Computed values

| Compound | Symmetry | Theory | Result |
|---|---|---|---|
| CuGa | #123 | PBE | unit cell volume (2 atoms) 28.27 Å³ |
| Ti3N2 | #12 | r2SCAN | unit cell volume 224.8 Å³; number of atoms in the cell 20; volume per atom 11.24 Å³ |
| Hg2Cd3S4Te | #160 | Stillinger-Weber (force field) | conventional cell volume (hexagonal axes) 792.1 Å³; number of formula units Z 3 |
| BaCo2Ge2 | I4/mmm | r2SCAN | volume of the unit cell 201.8 Å³; number of formula units Z 2 |